crystal, symmetry, functional, reflectivity at 450 nm [%], reflectivity at 550 nm [%], reflectivity at 633 nm [%], reflectivity at 650 nm [%]
orthorhombic C4 Ta1 Zr3, Cmmm, r2SCAN, 40, 40, 37, 36
tetragonal diiron arsenide, P4/nmm, r2SCAN, 45, 50, 55, 55
cubic Ag1 Al1 Pd1 Sc1, F-43m, r2SCAN, 34, 41, 62, 65
orthorhombic Co3 Hf2 Si4, Cmce, r2SCAN, 44, 44, 47, 48
tetragonal Al1 Au5 Sc4, P4/mmm, r2SCAN, 37, 48, 59, 61
hexagonal Cu1 Nb3 Se6, P6_3/mcm, r2SCAN, 41, 43, 39, 39
orthorhombic Ag2 Si3 Y2, Cmcm, r2SCAN, 48, 50, 51, 51
Ca4RuZn, C2/c, r2SCAN, 54, 63, 65, 65
rhombohedral La2 Ni1 Rh3, R-3m, r2SCAN, 52, 53, 62, 63
tetragonal C1 Co1 Cu1 La2, P4/mmm, r2SCAN, 46, 56, 53, 52
hexagonal Ag6 Ba2 Ga3, P-62m, r2SCAN, 61, 67, 65, 64
cubic Ca3 In1 O1, Pm-3m, r2SCAN, 40, 26, 25, 25